Simulation summary

Within r²SCAN+U, BaCo2O3 (Imm2, No. 44) is found to have a magnetic moment of 0.00 μB per formula unit.
Within WC, NaCl-type ErP (remark: not the ground state; doubtful: the run may have ended in a false, metastable or unconverged electronic or spin state) is found to have a magnetic moment of 2.78 μB per formula unit.
Within r²SCAN, CaB2C14 (Imm2) is found to have a magnetic moment of 0.00 μB per formula unit.
Ti2Co2Cu2GaAl (P-4m2) was studied in r²SCAN, where its magnetic moment equals 0.00 μB per formula unit.
Within r²SCAN, La2AuRuO6 (Pnnm, No. 58) is found to have a magnetic moment of 0.00 μB per formula unit.
Ag6TiF12 (R-3, No. 148) was studied in r²SCAN, where its magnetic moment equals 2.00 μB per formula unit.
Mn4Al4SiGe3 (I4mm, No. 107) was studied in r²SCAN (remark: another spin order may be lower), where its magnetic moment equals 8.50 μB per formula unit.
Within HSE06, Mg4ScPS4 (Cmmm) is found to have a magnetic moment of 0.00 μB per formula unit.